With r²SCAN+rVV10, we obtain for Ag2InTe3 (Cc, no. 9) an E_hull of 56 meV/atom, a cohesive energy E_c of 2.93 eV/atom, a total density of states (TDOS) at E_F of 0.47 per eV per atom, an unenhanced Sommerfeld coefficient γ of 6.60 mJ/(mol K²), a calculated density of 6.11 g cm⁻³ and a formation enthalpy with spin-orbit coupling of -0.182 eV/atom.

With r²SCAN, we obtain for Fe3GaN (Cmcm) an E_hull of 218 meV/atom, a cohesive energy E_c of 4.37 eV/atom, a total density of states (TDOS) at E_F of 0.48 per eV per atom, an unenhanced Sommerfeld coefficient γ of 5.60 mJ/(mol K²) and a calculated density of 7.49 g cm⁻³.

Calculations on C3Sc4V2Zn3 (C2/c, no. 15) with r²SCAN yield an E_hull of 92 meV/atom, a cohesive energy E_c of 4.89 eV/atom, a total density of states (TDOS) at E_F of 0.48 per eV per atom, an unenhanced Sommerfeld coefficient γ of 13.4 mJ/(mol K²) and a calculated density of 4.81 g cm⁻³.

With r²SCAN, we obtain for Al3MnNb2 (P6_3/mmc, no. 194) an E_hull of 0.0 meV/atom, a cohesive energy E_c of 4.88 eV/atom, a total density of states (TDOS) at E_F of 0.51 per eV per atom, an unenhanced Sommerfeld coefficient γ of 7.20 mJ/(mol K²) and a calculated density of 5.73 g cm⁻³.

Calculations on ScZr4Ti (P-1) with r²SCAN yield an E_hull of 82 meV/atom, a cohesive energy E_c of 5.18 eV/atom, a total density of states (TDOS) at E_F of 0.80 per eV per atom, an unenhanced Sommerfeld coefficient γ of 11.28 mJ/(mol K²) and a calculated density of 5.60 g cm⁻³.

Calculations on Eu11Zn6As12 (C2/m) with r²SCAN+rVV10 yield an E_hull of 0.0 meV/atom, a cohesive energy E_c of 3.68 eV/atom, a total density of states (TDOS) at E_F of 0.21 per eV per atom, an unenhanced Sommerfeld coefficient γ of 14.5 mJ/(mol K²) and a calculated density of 7.11 g cm⁻³.

Calculations on Ca4MnN8Ta3 (R-3m, no. 166) with r²SCAN yield an E_hull of 40 meV/atom, a cohesive energy E_c of 5.94 eV/atom, a total density of states (TDOS) at E_F of 0.25 per eV per atom, an unenhanced Sommerfeld coefficient γ of 9.4 mJ/(mol K²), a calculated density of 7.45 g cm⁻³ and a formation enthalpy with spin-orbit coupling of -1.323 eV/atom.

With r²SCAN+rVV10, we obtain for Ba6Ge2ON (P21/c) an E_hull of 25 meV/atom, a cohesive energy E_c of 4.02 eV/atom, a total density of states (TDOS) at E_F of 0.74 per eV per atom, an unenhanced Sommerfeld coefficient γ of 17.5 mJ/(mol K²) and a calculated density of 5.37 g cm⁻³.